{"formula": "zinc-blende MgSe", "sg": "F-43m", "xc": "PBEsol, with the gap widened to HSE06's", "electronic dielectric constant with a scissor shift to the HSE06 band gap": 4.2, "static permittivity ε_s (HSE06-corrected band gap)": 6.7}
{"formula": "Cu2InAlO4", "sg": "P-3m1", "xc": "PBEsol, with the gap widened to HSE06's", "electronic dielectric constant with a scissor shift to the HSE06 band gap": 4.7, "static permittivity ε_s (HSE06-corrected band gap)": 8.7}
{"formula": "tetragonal BeCd3S4", "sg": "No. 121", "xc": "PBEsol, with the gap widened to HSE06's", "electronic dielectric constant with a scissor shift to the HSE06 band gap": 5.3, "static permittivity ε_s (HSE06-corrected band gap)": 9.1}
{"formula": "tetragonal ZrBaN2", "sg": "No. 129", "xc": "PBEsol, with the gap widened to HSE06's", "electronic dielectric constant with a scissor shift to the HSE06 band gap": 6.6, "static permittivity ε_s (HSE06-corrected band gap)": 34.1}
{"formula": "tetragonal ordered Cd0.5Zn0.5S", "sg": "No. 115", "xc": "PBEsol, with the gap widened to HSE06's", "electronic dielectric constant with a scissor shift to the HSE06 band gap": 5.2, "static permittivity ε_s (HSE06-corrected band gap)": 8.8}